La2Sr2O5 in Cmce by hybrid DFT (HSE06) → calculated least direct gap 4.95 eV, density 6.20 g/cm³, energy above competing phases 84 meV/atom
BeGe2P2 in Pnna by r2SCAN+rVV10 → calculated least direct gap 1.00 eV
MgFe4(PO4)4 in P1 by r2SCAN+U → calculated least direct gap 1.22 eV
Ga2MgTeSe3 in P1 by hybrid DFT (HSE06) → calculated least direct gap 2.63 eV, calculated band gap with spin-orbit coupling 2.49 eV, calculated least direct gap with spin-orbit coupling 2.49 eV
Pu2ScCs3Se6 in C2/m by hybrid DFT (HSE06) → calculated least direct gap 2.44 eV
Sr3Rh2O7 in Ccce by hybrid DFT (HSE06) → calculated least direct gap 1.14 eV
MoCsF7 in Pa-3 by hybrid DFT (HSE06) → calculated least direct gap 5.36 eV, calculated band gap with spin-orbit coupling 5.33 eV
γ-WO3, geometry: r2SCAN by r2SCAN0 → calculated least direct gap 3.91 eV; vs experiment: smallest direct gap 3.5 eV (direct optical gap, photoelectrochemical)